- LiCrGe₂O₆ in P2₁/c: RPBE unit cell volume 466.0 Å³, number of atoms in the cell 40, volume per atom 11.65 Å³
- AgFeBr₅ in C2/c: r2SCAN+U+rVV10 cell volume V 871.4 Å³, number of formula units Z 4